First-principles data

crystal  symmetry  theory  result
Cu2FeSiS4  I-42m  r2SCAN  unit cell volume 285.4 Å³; number of atoms in the cell 16
trigonal TiCo6Si3Ge3  P3m1  PBE  unit cell volume (Z = 1) 161.4 Å³; volume per atom 12.42 Å³
Fe5Pt3  Im-3m  MACE-MPA-0 (machine-learned potential)  unit cell volume (16 atoms) 220.9 Å³
cubic Mo4GaSe8  -  PBEsol  unit cell volume 1036 Å³; number of formula units Z 4; volume per atom 19.93 Å³